Computed values

Q: What does GGA-PBEsol give for orthorhombic As3CsCu2Mg2 (No. 47)?
A: The unit cell volume (Z = 1) is 181.5 Å³ and the volume per atom is 22.69 Å³.

Task: estimate the r²SCAN result for Tm3O4F (C2/m).
Answer: cell volume V 405.4 Å³ and number of formula units Z 4

Q: What does r²SCAN give for Al2O3 (Pnnm)?
A: The unit cell volume (20 atoms) is 204.4 Å³.

Q: What does SevenNet-l3i5 (machine-learned potential) give for CaCO3 (Ama2)?
A: The volume of the conventional unit cell (Z = 4) is 257.7 Å³.

Task: estimate the PET-OMat-S (machine-learned potential) result for trigonal Ga3Ni2 (No. 164).
Answer: unit cell volume (Z = 1) 70.46 Å³

Task: estimate the GGA-PBEsol result for W2GeSi3 (Cm).
Answer: unit cell volume 165.1 Å³, number of formula units Z 2 and volume per atom 13.76 Å³

Task: estimate the r²SCAN result for In3GaSb4 (I-42m).
Answer: unit cell volume 1073 Å³ and number of formula units Z 4

Task: estimate the GGA-PBEsol result for tetragonal BaCuFP (No. 129).
Answer: volume of the conventional unit cell (Z = 2) 149.4 Å³

Task: estimate the GGA-PBE result for monoclinic Co3Ni3Pd2 (No. 6).
Answer: volume of the unit cell (Z = 1) 97.49 Å³ and volume per atom 12.19 Å³

Task: estimate the HSEsol result for cubic Ca2PdPt (No. 225).
Answer: volume of the unit cell (Z = 4) 330.9 Å³

Q: What does PET-OMat-S (machine-learned potential) give for tetragonal CoNi2PtSi2 (No. 99)?
A: The unit cell volume is 72.95 Å³ and the number of formula units Z is 1.

Q: What does r2SCAN+rVV10 give for trigonal Mg3SSe2 (No. 164)?
A: The volume of the unit cell is 116.0 Å³, the number of formula units Z is 1 and the volume per atom is 19.33 Å³.

Task: estimate the HSE result for CaB2GeO6 (R-3).
Answer: cell volume V (hexagonal axes, 30 atoms) 301.5 Å³ and volume per atom 10.05 Å³

Task: estimate the r²SCAN result for cubic InN (No. 205).
Answer: cell volume 231.8 Å³, number of atoms in the cell 16 and volume per atom 14.49 Å³

Q: What does SevenNet-l3i5 (machine-learned potential) give for γ-NOTa?
A: The unit cell volume is 330.4 Å³ and the number of formula units Z is 8.

Task: estimate the r²SCAN result for monoclinic BiLaO2Te (No. 11).
Answer: conventional cell volume 233.0 Å³ and number of formula units Z 2

Q: What does r2SCAN+rVV10 give for triclinic C18H18N8NiO2 (No. 2)?
A: The cell volume is 452.1 Å³ and the number of formula units Z is 1.

Task: estimate the GGA-PBEsol result for HfTiNbPb (P4mm).
Answer: volume of the unit cell 78.27 Å³ and number of formula units Z 1

Task: estimate the HSE result for PdAg (Fddd).
Answer: unit-cell volume (16 atoms) 259.6 Å³ and volume per atom 16.23 Å³

Task: estimate the r2SCAN+SOC result for orthorhombic Hf2Mg3Pd3TiZr3 (No. 35).
Answer: volume of the unit cell (24 atoms) 467.3 Å³

Task: estimate the r²SCAN result for bcc Li.
Answer: unit cell volume 42.01 Å³ and number of atoms in the cell 2

Task: estimate the r²SCAN result for Ba4LiAg3Cu4As8 (I-42m).
Answer: cell volume V 852.5 Å³ and number of atoms in the cell 40

Task: estimate the rev-vdW-DF2 result for orthorhombic BPSe4 (No. 23).
Answer: volume of the conventional unit cell (Z = 2) 297.1 Å³

Task: estimate the WC result for rutile-type O2Ru.
Answer: unit cell volume (6 atoms) 62.10 Å³ and volume per atom 10.35 Å³